Computed values

## Ra2HfSe4 (I4/mmm)
r2SCAN+rVV10 results
field gradient Vzz (Ra): -6.08 ×10²¹ V/m²
field gradient's asymmetry (Ra): 0.00
field gradient Vzz (Hf): -2.83 ×10²¹ V/m²
field gradient's asymmetry (Hf): 0.00
quadrupole coupling size (Hf): 230 MHz
highest NQR line (Hf): 49.3 MHz

## Al4Au5 (Immm)
r2SCAN meta-GGA results
field gradient Vzz (Al): -1.52 ×10²¹ V/m²
field gradient's asymmetry (Al): 0.15
quadrupole coupling size (Al): 5.40 MHz
highest NQR line (Al): 1.61 MHz

## Ac3AsS5Cl2 (Cc)
r2SCAN+rVV10 results
field gradient Vzz (As): -16.9 ×10²¹ V/m²
field gradient's asymmetry (As): 0.08
quadrupole coupling size (As): 127 MHz
highest NQR line (As): 63.6 MHz

## GaLaSe2 (Pm)
r2SCAN+rVV10 results
field gradient Vzz (La): 1.61 ×10²¹ V/m²
field gradient's asymmetry (La): 0.39
quadrupole coupling size (La): 7.99 MHz
highest NQR line (La): 1.69 MHz
field gradient Vzz (Ga): -9.21 ×10²¹ V/m²
field gradient's asymmetry (Ga): 0.25

## Tl(H2S)(SH) (P-1)
r2SCAN+rVV10 results
field gradient Vzz (Tl): 17.2 ×10²¹ V/m²
field gradient's asymmetry (Tl): 0.70

## perovskite cerium scandate
r2SCAN+U results
field gradient Vzz (Sc): 0.71 ×10²¹ V/m²
field gradient's asymmetry (Sc): 0.90
quadrupole coupling size (Sc): 3.79 MHz
highest NQR line (Sc): 0.741 MHz

## LaY2Sb3 (Immm)
r2SCAN+rVV10 results
field gradient Vzz (La): -2.47 ×10²¹ V/m²
field gradient's asymmetry (La): 0.28
quadrupole coupling size (La): 12.3 MHz
highest NQR line (La): 2.62 MHz
field gradient Vzz (Y): 1.22 ×10²¹ V/m²
field gradient's asymmetry (Y): 0.10

## Rb2OsO3 (P63/m)
r2SCAN+rVV10 results
field gradient Vzz (O): 3.56 ×10²¹ V/m²
field gradient's asymmetry (O): 0.63
quadrupole coupling size (O): 2.20 MHz
highest NQR line (O): 0.619 MHz

## Bi3Mg6Pd (P21/m)
r2SCAN+rVV10 results
field gradient Vzz (Pd): -4.58 ×10²¹ V/m²
field gradient's asymmetry (Pd): 0.22
quadrupole coupling size (Pd): 73.1 MHz
highest NQR line (Pd): 21.7 MHz

## KAgMgS2 (P2/c)
r2SCAN+rVV10 results
field gradient Vzz (K): 1.15 ×10²¹ V/m²
field gradient's asymmetry (K): 0.74
quadrupole coupling size (K): 1.67 MHz
highest NQR line (K): 0.908 MHz
field gradient Vzz (Ag): -23.5 ×10²¹ V/m²
field gradient's asymmetry (Ag): 0.36

## In4PdY (Cmcm)
r2SCAN meta-GGA results
field gradient Vzz (Y): 5.56 ×10²¹ V/m²
field gradient's asymmetry (Y): 0.46
field gradient Vzz (Pd): 2.40 ×10²¹ V/m²
field gradient's asymmetry (Pd): 0.29
quadrupole coupling size (Pd): 38.3 MHz
highest NQR line (Pd): 11.3 MHz

## Ni9Sn2Ta (P4/mmm)
r2SCAN meta-GGA results
field gradient Vzz (Ta): 4.69 ×10²¹ V/m²
field gradient's asymmetry (Ta): 0.00
quadrupole coupling size (Ta): 360 MHz
highest NQR line (Ta): 77.1 MHz
field gradient Vzz (Sn): 1.27 ×10²¹ V/m²
field gradient's asymmetry (Sn): 0.00

## AsBaPd (P-6m2)
r2SCAN+rVV10 results
field gradient Vzz (Ba): -8.69 ×10²¹ V/m²
field gradient's asymmetry (Ba): 0.00
quadrupole coupling size (Ba): 49.6 MHz
highest NQR line (Ba): 24.8 MHz
field gradient Vzz (As): -12.8 ×10²¹ V/m²
field gradient's asymmetry (As): 0.00

## BH2MnO6P (P3121)
r2SCAN+U results
field gradient Vzz (B): -0.35 ×10²¹ V/m²
field gradient's asymmetry (B): 0.83
quadrupole coupling size (B): 0.346 MHz
highest NQR line (B): 0.192 MHz
field gradient Vzz (P): -2.13 ×10²¹ V/m²
field gradient's asymmetry (P): 0.58

## CuGe2IrY (I-4m2)
r2SCAN meta-GGA results
field gradient Vzz (Ge): -5.94 ×10²¹ V/m²
field gradient's asymmetry (Ge): 0.58
quadrupole coupling size (Ge): 28.2 MHz
highest NQR line (Ge): 4.56 MHz

## Au8Rh (I4/mmm)
r2SCAN meta-GGA results
field gradient Vzz (Rh): 0.62 ×10²¹ V/m²
field gradient's asymmetry (Rh): 0.00